{"formula": "tetragonal FeGa₂Se₄", "sg": "I4̄2m", "xc": "PET-OMat-S (machine-learned potential)", "volume of the conventional unit cell (14 atoms) [Å³]": 348.0}
{"formula": "GeSb2Se2Te2", "sg": "I-4m2", "xc": "r2SCAN meta-GGA", "volume of the conventional unit cell [Å³]": 413.0, "number of atoms in the cell": 14, "volume per atom [Å³]": 29.50}
{"formula": "rhombohedral TlLuS₂", "sg": "R3̄m", "xc": "r2SCAN meta-GGA", "volume of the conventional unit cell (hexagonal axes) [Å³]": 300.9, "number of formula units Z": 3, "volume per atom [Å³]": 25.08}
{"formula": "rhombohedral bismuth triiodide", "sg": "R3̄", "xc": "rVV10", "volume of the conventional unit cell (hexagonal axes, 24 atoms) [Å³]": 1032}
{"formula": "rhombohedral Sn₄CdSTe₄", "sg": "R3m", "xc": "PBE0", "volume of the conventional unit cell (hexagonal axes) [Å³]": 889.5, "number of formula units Z": 3}
{"formula": "orthorhombic NiGaSi", "sg": "Pnma", "xc": "r2SCAN meta-GGA", "volume of the conventional unit cell (12 atoms) [Å³]": 162.8}
{"formula": "cubic ScAgCuGa", "sg": "F4̄3m", "xc": "r2SCAN meta-GGA", "volume of the conventional unit cell (Z = 4) [Å³]": 256.9}
{"formula": "pilsenite (Bi4Te3)", "sg": "R-3m", "xc": "optB88-vdW", "volume of the conventional unit cell (hexagonal axes) [Å³]": 779.0, "number of formula units Z": 3}
{"formula": "tetragonal MgIrAl₂", "sg": "P4₂/mnm", "xc": "HSE06 hybrid DFT", "volume of the conventional unit cell (16 atoms) [Å³]": 285.4}
{"formula": "monoclinic UVMoO₆", "sg": "Cm", "xc": "PET-OMat-S (machine-learned potential)", "volume of the conventional unit cell [Å³]": 237.0, "number of atoms in the cell": 18}
{"formula": "tetragonal Sr₂ZrTaO₆", "sg": "I4/m", "xc": "SevenNet-0 (machine-learned potential)", "volume of the conventional unit cell [Å³]": 278.5, "number of atoms in the cell": 20}
{"formula": "CoNi3Si8", "sg": "C2/m", "xc": "MS2", "volume of the conventional unit cell (24 atoms) [Å³]": 306.4}
{"formula": "Cu2ZnSnSe4", "sg": "I-42m", "xc": "DFT (PBEsol)", "volume of the conventional unit cell (Z = 2) [Å³]": 374.4}
{"formula": "ZrTiO4", "sg": "P-421m", "xc": "rigid-ion Morse (force field)", "volume of the conventional unit cell (12 atoms) [Å³]": 139.4}
{"formula": "monoclinic NbW₂S₄Se₂", "sg": "Cm", "xc": "PBE+D3(BJ)", "volume of the conventional unit cell [Å³]": 331.0, "number of formula units Z": 2}
{"formula": "trigonal InAlN₂", "sg": "P3m1", "xc": "PET-MAD-S 1.6 (machine-learned potential)", "volume of the conventional unit cell [Å³]": 51.50, "number of formula units Z": 1}